Calculated properties

compound	symmetry	case	theory	remark	formation energy [eV per atom]	experiment
tetragonal FePTa4	No. 124	-	r2SCAN	-	-0.4	-
monoclinic AlGa2N4Sc	No. 6	-	rSCAN	-	-1.2	-
rhombohedral BiI3	-	-	revTPSS	it relaxed far from the starting structure	-0.5	formation enthalpy -150.6 kJ/mol (298 K)
rhombohedral As5In8PSb2	No. 160	-	r2SCAN	-	-0.3	-
CdPbMg2O4	Pmm2	-	r2SCAN+rVV10	-	-1.8	-
rhombohedral InO2Sb	No. 166	-	MACE-MPA-0 (machine-learned potential)	-	-1.3	-
tetragonal Ag2Sc	No. 139	-	r2SCAN	-	-0.3	-
monoclinic Cu3Ga3Ge4Hg2Te16	No. 3	-	HSE06	-	-0.2	-
trigonal NiO6SrTe	No. 149	-	r2SCAN	-	-1.7	-
MgZnCdSe3	P1	-	PBEsol	-	-0.8	-
Rb3SmP2S8	P21	-	r2SCAN+rVV10	-	-1.3	-
C49 Ge2Ti	-	non-spin-polarized	r2SCAN	-	-0.4	-